Task: estimate the r²SCAN+rVV10 result for the (100) surface of cubic KTaO3 (remark: about 2.0 eV more on a face of like energy).
Answer: surface semilocal EA 2.19 eV and surface ionization energy (IE) calculated with a semilocal XC functional 4.82 eV

Q: What does r²SCAN+rVV10 give for the (001) surface of Li4HgCdSn2S8 (space group P1) (remark: about 0.5 eV less on a face of like energy)?
A: The surface semilocal EA is 4.62 eV.